- Sr₃PbTeSe₃ (Pm-3m): r2SCAN+rVV10 unit cell volume (8 atoms) 254.2 Å³
- Na₂SrCu₂As₂ (P6₃/mmc): r²SCAN volume of the conventional unit cell (14 atoms) 291.2 Å³, volume per atom 20.80 Å³
- Ag₃AlO₃ (R32): WC conventional cell volume (hexagonal axes, 21 atoms) 298.2 Å³
- La3As2Te (Immm): SevenNet-0 (machine-learned potential) volume of the conventional unit cell 372.2 Å³, number of atoms in the cell 12
- Ag₂AsHSe₄ (P1): r²SCAN unit cell volume (8 atoms) 188.3 Å³
- LaYO₂I₂ (Imma): LDA unit cell volume 564.6 Å³, number of atoms in the cell 24
- BiInO3 (P21/c): r2SCAN+rVV10 volume of the conventional unit cell 576.8 Å³, number of formula units Z 8, volume per atom 14.42 Å³
- FePtNi4 (P3m1): PET-OMat-S (machine-learned potential) cell volume (6 atoms) 72.17 Å³
- La2RuSe (P4/mmm): HSE06 conventional cell volume (Z = 1) 107.0 Å³
- Rb2TeI6 (Fm-3m): r2SCAN+D3 unit cell volume 1572 Å³, number of atoms in the cell 36
- Fe₂NiB₃ (R32): r²SCAN (remark: doubtful: a missing or small moment may come from starting with too little spin, or none) cell volume (hexagonal axes) 148.6 Å³, number of atoms in the cell 18, volume per atom 8.256 Å³
- SrAg₅Bi₃ (P6mm): r²SCAN unit cell volume (Z = 1) 228.4 Å³
- Ga₄PAsSb₂ (Pmm2): PBEsol volume of the unit cell 198.4 Å³, number of formula units Z 1
- Sc₂GaC (C2/c): r²SCAN unit-cell volume 828.0 Å³, number of atoms in the cell 48
- Ba2CaBi2 (P-3m1): PBEsol cell volume V 206.8 Å³, number of atoms in the cell 5, volume per atom 41.35 Å³
- Sn₂TiO₄ (P4₂/mbc): PET-OMat-S (machine-learned potential) cell volume 446.7 Å³, number of formula units Z 4
- NbRu2Ti (Fm-3m): HSE06 conventional cell volume 238.3 Å³, number of atoms in the cell 16, volume per atom 14.89 Å³
- HfNi₄Hg (F-43m): HISS+SOC cell volume V 312.6 Å³, number of formula units Z 4
- K₂PdCl₄ (P4/mmm): r2SCAN+rVV10 unit-cell volume (7 atoms) 196.4 Å³
- PbSn₂Se₂Te (P3m1): r²SCAN unit cell volume (6 atoms) 177.9 Å³
- Ba2CrTe3 (Pnma): r2SCAN+rVV10 unit cell volume 864.5 Å³, number of atoms in the cell 24
- Ag₂CuAl₄ (Cm): EAM (force field) (remark: doubtful: it relaxed to a cell whose proportions differ from the given one's by over 8%) cell volume V 224.8 Å³, number of formula units Z 2, volume per atom 16.05 Å³
- TaNbAsP (Cm): r²SCAN unit cell volume 266.5 Å³, number of formula units Z 4, volume per atom 16.66 Å³
- Ba₅Nb₁₆O₂₃F₂ (I4/mmm): r²SCAN volume of the unit cell 1256 Å³, number of atoms in the cell 92
- Sr₅Cu₂O₈ (I4/mmm): r²SCAN unit cell volume 424.2 Å³, number of formula units Z 2, volume per atom 14.14 Å³
- MgIrGa (Pnma): r²SCAN cell volume 188.0 Å³, number of atoms in the cell 12, volume per atom 15.67 Å³
- CaZnN (P4/nmm): PBEsol conventional cell volume 91.32 Å³, number of formula units Z 2, volume per atom 15.22 Å³
- IrTaO₄ (P2₁2₁2): r²SCAN volume of the unit cell 132.2 Å³, number of formula units Z 2
- NbTe₂ (R-3m): r2SCAN+rVV10 unit cell volume (hexagonal axes) 982.1 Å³, number of atoms in the cell 36
- Ta₂W₂CN₃ (Imm2): SevenNet-0 (machine-learned potential) volume of the unit cell 173.2 Å³, number of formula units Z 2
- Ta₁₀MoW (C2/m): r2SCAN+D3(BJ)-ATM+SOC unit-cell volume (24 atoms) 419.1 Å³
- CaMg₇Zn₅₆O₆₄ (Cm): r²SCAN volume of the conventional unit cell (256 atoms) 3041 Å³